DFT results

Calculations on In2La3Sn (space group P-3m1) with DFT-r2SCAN yield a density of states at the Fermi level with spin-orbit coupling of 0.45 per eV per atom. Calculations on sodium orthostannate (space group P-1) with DFT-HSE06 yield an a-axis lattice thermal conductivity at 300 K (BTE, HSE06) of 2.88 W m⁻¹ K⁻¹, a phononic thermal conductivity κph parallel to the crystallographic b axis at 300 K from the BTE at the HSE06 level of 2.86 W m⁻¹ K⁻¹, a κL,c (300 K, BTE, HSE06) of 2.78 W m⁻¹ K⁻¹, a κ-weighted median phonon MFP (HSE06, BTE, 300 K) of 19.5 nm, an average lattice thermal conductivity without isotope scattering at 300 K from the Boltzmann transport equation using HSE06 of 2.88 W m⁻¹ K⁻¹ and a four-phonon scattering fraction for heat-carrying phonons at 300 K (BTE, HSE06) of 9.0 %. Calculations on Br5Cs3I2Sn2 (space group I4/mmm) with r²SCAN+rVV10 yield a CBM effective mass of 0.27 m_0. Calculations on 2H-CuAlO2 (space group P63/mmc) with r²SCAN+U yield a calculated minimum direct band gap of 3.44 eV. Calculations on Mg4Al7Ge (space group C2) (middle pair) with DFT-PBEsol (remark: doubtful) yield an E_int of the pair (< 0 for attraction) of 0.050 eV. Calculations on the (101) surface of In2AsSb (space group P4/nmm) (8.5 Å film) with DFT-PBEsol yield an average DOS within approximately ±0.2 eV of the Fermi level of 0.420 states/eV per atom. With DFT-r2SCAN, we obtain for BaPt4Sn2 (space group I4/mcm) a real permittivity ε′ at 633 nm of 2.2 and an ε2 at 633 nm of 13. With DFT-r2SCAN, we obtain for BaCuLaS3 (space group Pnma) a Bader volume averaged over Ba sites of 25.4 Å3, a Bader volume averaged over La sites of 21.1 Å3, a Bader volume averaged over Cu sites of 13.6 Å3 and a Bader volume averaged over S sites of 27.5 Å3. Experiment gives NaUO3 (Pnma) a density of 7.2 g/cm³ (orthorhombic CaTiO3 type, X-ray density, X-ray powder diffraction). With DFT-r2SCAN, we obtain for orthorhombic perovskite sodium uranate(V) a density of 7.29 g/cc, a decomposition energy (negative if stable) of -54 meV per atom and an atomization energy per atom of 6.15 eV/atom. With DFT-r2SCAN, we obtain for GaSbO3 (space group Cc) a bulk-to-shear modulus ratio of 1.08, a vl of 4.20 km/s, a speed of sound (transverse waves) of 2.70 km/s, an average speed of sound of 2.97 km/s, a Debye temp. of 360 K and a glass limit of κ_lat of 0.89 W m⁻¹ K⁻¹. With DFT-r2SCAN, we obtain for RhV2 (space group I4/mmm) a density of 8.453 g/cc, a mean NN distance of 2.560 angstrom, a lattice parameter a of 2.976 angstrom, a cell length c of 9.082 angstrom and an average nearest-neighbor distance at the 14-coordinate V site of 2.759 angstrom. With DFT-HSE06, we obtain for O vacancy in Ba2Sn3O8 (space group C2/m) (site 8j at 0.09 0.22 0.89) (remark: further charges may be stable) a (+2/0) level relative to the valence band maximum of 2.41 eV and a (+2/0) level's depth below the conduction band minimum of 1.45 eV. With DFT-r2SCAN, we obtain for BaO7Si2Zn2 (space group Cmcm) (at a temperature of 300 K) a third- to second-order force ratio F3/F2 in percent at classical thermal displacements of 15, a percentage share of four-phonon interactions in the scattering of heat-conducting phonons of 11 and a tunnelling contribution as a percentage of thermal conductivity of 11. With PET-OMAD-S (machine-learned potential), we obtain for W2Ru5Al (space group Amm2) a VRH shear modulus G of 102.9 GPa, an E_Hill of 275.3 GPa, a Poisson's ratio from the Hill-averaged bulk and shear moduli of 0.337, a polycrystalline longitudinal elastic wave velocity vl of 5.594 km/s, a polycrystalline transverse sound velocity of 2.772 km/s and an elastic Debye temperature θD of 384.8 K. Calculations on the (101) facet of Au2Zr (space group I4/mmm) (Zr-terminated, with Au beneath) with DFT-r2SCAN yield an E_vac − EF of 3.41 eV. With DFT-PBEsol, we obtain for BCo2LaSn2 (space group P4/mmm) (remark: doubtful: it relaxed to a cell whose proportions differ from the given one's by over 8%) an average DOS within approximately ±0.2 eV of the Fermi level of 0.783 states/eV per atom, a spin polarization P close to the Fermi level of -53.71 %, a VRH shear modulus G of 62.54 GPa, an E_Hill of 160.4 GPa, a C11 of 242.0 GPa and a C12 of 75.43 GPa. With DFT-r2SCAN, we obtain for L10 NiPt a lowest ω_opt(Γ) (< 0 if imaginary) of 176.0 cm-1. Calculations on Au3Sb3Sn (space group P-1) with r²SCAN+rVV10 yield a density of states at the Fermi level with spin-orbit coupling of 0.38 per eV per atom. With DFT-r2SCAN, we obtain for the (001) facet of FeNb4Ta5 (space group P4/mmm) (Ta-terminated, with Nb, Ta, Nb and Ta beneath) an E_vac − EF of 3.73 eV. With DFT-r2SCAN, we obtain for Nb3O24Sc11 (space group P1) a me* at 7° from b of 7.1 m_0, a me* at 12° from c of 14 m_0 and a conduction-band effective mass along the bc-plane normal of 23 m_0. Calculations on Hg3InMg3Tl2Y3 (space group Imm2) with PET-MAD-S 1.6 (machine-learned potential) yield an average volume per atom of 23.7 Å³/atom. With r²SCAN+rVV10, we obtain for the 121Sb Mössbauer effect in AcCs3O6Sb2 (space group P-3m1) a Sb isomer shift relative to InSb of 0.62 mm/s, an electric quadrupole interaction parameter eQV_zz for antimony of 13.03 mm/s, a Vzz at the Sb nucleus of -29.7 ×10²¹ V/m² and a (Vxx − Vyy)/Vzz at the Sb site of 0.00. Calculations on As3CdIn2PSn (space group Cm) (ordering with Cm symmetry, 50% of pairs unlike) with PET-OMAD-S (machine-learned potential) yield a formation energy per atom of -0.13 eV/atom. With r²SCAN+rVV10 with HSE06 band edges, we obtain for the SrO2(001) (I4/mmm)/Rb2PaF7(20-1) (C2/c) heterointerface a valence band offset of the film with respect to the substrate of 3.59 eV and a conduction band offset of the film with respect to the substrate of 2.37 eV.